DFT results

[r²SCAN+rVV10] Cs₂Ge₂SiO₇ [C2/c, #15], (010) surface: E_vac − E_VBM = 3.93 eV
[DFT-HSE06] NaZn(SO₄)F [C2/c, #15], (110) surface, O termination above NaSO, from the bulk band edges: E_vac − E_VBM = 9.13 eV